Calculated properties

CoNiCu2 (space group Imm2)
functional: LDA
remark: another spin order may be lower
magnetic moment: 1.81 μB/formula unit